First-principles data

DFT-PBEsol gives orthorhombic K2Li2TiSe4 [C222] an orientationally averaged effective hole mass (harmonic average) of 0.801 m0, a modulus of rigidity (Hill average) of 8.45 GPa, a Hill-averaged Young's modulus of 21.90 GPa, a Poisson's ratio (Hill) of 0.295 and a longitudinal wave velocity of the polycrystalline aggregate of 3.013 km s⁻¹. DFT (LDA) gives tetragonal Li3Ag3In2Al4Se12 [I-4] (remark: doubtful) an orientationally averaged effective hole mass (harmonic average) of 0.504 m0. DFT-r2SCAN gives CaAg2SiSTe3 [Cm] an orientationally averaged effective hole mass (harmonic average) of 0.503 m0. r2SCAN+rVV10 gives trigonal CaSnSeO6 [P312] an orientationally averaged effective hole mass (harmonic average) of 3.820 m0. r2SCAN+D3(BJ)-ATM gives monoclinic CaNbSbO6 [Cm] (remark: doubtful) an orientationally averaged effective hole mass (harmonic average) of 3.319 m0. r2SCAN+rVV10 predicts that tetragonal Fr2NiH4 [I4/mmm] (remark: doubtful) has an orientationally averaged effective hole mass (harmonic average) of 6.819 m0. DFT-PBEsol predicts that tetragonal RbMg4Bi3 [P4/mmm] has an orientationally averaged effective hole mass (harmonic average) of 0.339 m0, a modulus of rigidity (Hill average) of 12.09 GPa, a Hill-averaged Young's modulus of 30.71 GPa, a c11 of 55.46 GPa and a c12 of 9.05 GPa. DFT-r2SCAN predicts that PbAg2GeO4 [I222] (at 8 GPa) has an orientationally averaged effective hole mass (harmonic average) of 0.865 m0. rVV10 gives C3H6N8 [P-1] (-1% biaxial strain in the (001) plane) (remark: doubtful) an orientationally averaged effective hole mass (harmonic average) of 2.498 m0. mBEEF predicts that KMgRhH6 [F-43m] (remark: doubtful) has an orientationally averaged effective hole mass (harmonic average) of 2.200 m0. r2SCAN+D3(BJ) predicts that a two-dimensional structure of rhombohedral Cu2SnCl6 [R-3] (2-layer slab) has an orientationally averaged effective hole mass (harmonic average) of 2.190 m0. MVS predicts that Sr3LaY3O9 [R3] (remark: doubtful) has an orientationally averaged effective hole mass (harmonic average) of 2.252 m0.